Crystal	Space group	Case	Method	Result
V$_{4}$AlC$_{2}$As	#187	-	r2SCAN	bulk elastic modulus 194 GPa
C4H9N7	P21/m	-	HSE06	calculated lowest direct bandgap 6.58 eV; calculated E$_{gap}$ with SO coupling 6.46 eV
CoV$_{3}$O$_{8}$	#1	-	r²SCAN+U	m$_{e}$* (DOS) 7.0 m_0; effective density of states for electrons at room temperature 4.7e+20 per cm³; separation between the lowest conduction band and the next one of the same spin 0.14 eV; hole effective mass 5.5 m_0; hole density-of-states effective mass 6.7 m_0; N$_{v}$ at room temperature 4.4e+20 per cm³
Pd$_{x}$Rh$_{1-x}$Te (x = 0.75)	#194	disordered solid solution	r2SCAN	energy of mixing -1.6 meV/atom; Ω (regular solution model) -0.017 eV per shared site; ρ 9.08 g cm⁻³; (V − V$_{Vegard}$)/V$_{Vegard}$ 0.2 %